First-principles data

1. KBa4As3O in I4/mcm: r2SCAN+rVV10 energy separation between the two highest valence bands 0.00 eV
2. LiCe2Ag3S6 in C2/m: r2SCAN energy separation between the two highest valence bands 0.18 eV
3. ZnO in Pnma: r2SCAN energy separation between the two highest valence bands 0.00 eV
4. RbRhAs2O7 in P-1: r2SCAN energy separation between the two highest valence bands 0.07 eV